First-principles data

P on the S site in antifluorite Na2S was studied in DFT-HSE06, where its (2+/+) thermodynamic transition level above the valence band edge equals 0.52 eV, its (2+/+) thermodynamic transition level below the conduction band edge equals 3.01 eV, its (+/0) thermodynamic transition level above the valence band edge equals 0.75 eV, its donor ionization energy (+/0) equals 2.77 eV, its acceptor ionization energy (0/-) equals 2.19 eV and its (0/-) thermodynamic transition level below the conduction band edge equals 1.34 eV.

Interstitial Tl in KTlO2 (space group R-3m) was studied in r2SCAN with HSE06 band edges (remark: further charges may be stable), where its (3+/+) thermodynamic transition level above the valence band edge equals 1.50 eV and its (3+/+) thermodynamic transition level below the conduction band edge equals 0.58 eV.